| Crystal | Symmetry | Theory | Remark | Result |
|---|---|---|---|---|
| VTiN₂ | Pmm2, No. 25 | LAK | - | unit-cell volume (Z = 1) 37.66 Å³ |
| pyrite-type PtP2 | Pa-3 | PET-OMAD-S (machine-learned potential) | - | unit-cell volume (12 atoms) 184.7 Å³; volume per atom 15.39 Å³ |
| MgSi₅ | P6̄m2, No. 187 | DFT (PBEsol) | - | unit-cell volume 90.93 Å³; number of atoms in the cell 6 |
| ordered LaAl₀.₅Ga₀.₅ | Pm, No. 6 | HSE03 | - | unit-cell volume 116.1 Å³; number of atoms in the cell 4 |
| Al₂Ga₃V₃ | Pmmm, No. 47 | HSE06 hybrid DFT | - | unit-cell volume (8 atoms) 112.8 Å³; volume per atom 14.10 Å³ |
| Mg₂Hf₃ | R3̄m, No. 166 | r2SCAN meta-GGA | - | unit-cell volume (hexagonal axes) 322.5 Å³; number of atoms in the cell 15 |
| Ta₂Ti₂Sr₃KO₁₂ | P4̄m2, No. 115 | r2SCAN meta-GGA | - | unit-cell volume (Z = 1) 249.2 Å³ |
| Ni₃Co₃FeMn | P4̄m2, No. 115 | DFT (PBE) | - | unit-cell volume 89.29 Å³; number of formula units Z 1 |
| BeZrSi | Pnma, No. 62 | r2SCAN meta-GGA | - | unit-cell volume (12 atoms) 172.0 Å³ |
| GeTe | Cmc2₁, No. 36 | r2SCAN+D4 | - | unit-cell volume (Z = 4) 272.6 Å³ |
| MgAu6In | P-6m2 | PET-OMAD-S (machine-learned potential) | - | unit-cell volume 138.8 Å³; number of atoms in the cell 8 |
| TiSiC2 | P63mc | DFT (PBEsol) | - | unit-cell volume 92.35 Å³; number of atoms in the cell 8; volume per atom 11.54 Å³ |
| GaIn₃Se₃ | Pnnm, No. 58 | r2SCAN meta-GGA | - | unit-cell volume 763.8 Å³; number of formula units Z 4; volume per atom 27.28 Å³ |
| KPd6Se2 | R-3m | r2SCAN meta-GGA | - | unit-cell volume (hexagonal axes, 27 atoms) 617.5 Å³; volume per atom 22.87 Å³ |
| Sn2SSe | R-3m | TPSS | - | unit-cell volume (hexagonal axes) 311.5 Å³; number of formula units Z 3 |
| ThCo2 | P6/mmm | rVV10 | - | unit-cell volume (3 atoms) 54.91 Å³ |
| CaF₂ | Pnnm, No. 58 | r2SCAN+D4 | - | unit-cell volume (6 atoms) 94.43 Å³ |
| In₄Sb₃P | P4̄3m, No. 215 | r2SCAN meta-GGA | - | unit-cell volume 261.2 Å³; number of formula units Z 1 |
| CsAgTe | P4/nmm | PET-OMAD-S (machine-learned potential) | - | unit-cell volume (Z = 2) 202.3 Å³ |
| AuSc | P4/nmm, No. 129 | MACE-MPA-0 (machine-learned potential) | - | unit-cell volume (Z = 2) 82.03 Å³ |
| Al₃Mo₂B₁₀ | R3̄m, No. 166 | r2SCAN meta-GGA | - | unit-cell volume (hexagonal axes, Z = 3) 391.5 Å³ |
| CuSr₂O₂Br₂ | I4/mmm, No. 139 | RPBE | it relaxed far from the starting structure | unit-cell volume (14 atoms) 360.5 Å³ |
| ordered Sr₀.₅Ca₀.₅TiO₃ | Amm2, No. 38 | DFT (PBE) | - | unit-cell volume 243.0 Å³; number of atoms in the cell 20; volume per atom 12.15 Å³ |
| NbOF | P2/m, No. 10 | HSE06 hybrid DFT | - | unit-cell volume (Z = 6) 276.1 Å³; volume per atom 15.34 Å³ |
| MgB₂ | Cmmm, No. 65 | optB88-vdW | - | unit-cell volume (Z = 2) 58.41 Å³ |
| ordered GaP₀.₁₂₅As₀.₅Sb₀.₃₇₅ | R3m, No. 160 | r2SCAN meta-GGA | - | unit-cell volume (hexagonal axes, 48 atoms) 1184 Å³ |
| PtMoTi₄ | P4/mmm, No. 123 | MACE-MPA-0 (machine-learned potential) | - | unit-cell volume 96.62 Å³; number of atoms in the cell 6; volume per atom 16.10 Å³ |
| BaLi₂SiTe₄ | I4̄2m, No. 121 | r2SCAN meta-GGA | - | unit-cell volume (16 atoms) 511.7 Å³; volume per atom 31.98 Å³ |
| SnNi₂LaGe | I4mm, No. 107 | DFT (PBE) | - | unit-cell volume 193.9 Å³; number of formula units Z 2 |
| ZnMn3Te4 | I-42m | r2SCAN+rVV10 | - | unit-cell volume (16 atoms) 456.3 Å³; volume per atom 28.52 Å³ |
| GaIn₃N₄ | I4̄2m, No. 121 | MACE-MPA-0 (machine-learned potential) | - | unit-cell volume 238.3 Å³; number of formula units Z 2 |
| ordered Ga₀.₅Al₁.₅O₃ | R3, No. 146 | MACE-MPA-0 (machine-learned potential) | - | unit-cell volume (hexagonal axes, 30 atoms) 270.9 Å³; volume per atom 9.031 Å³ |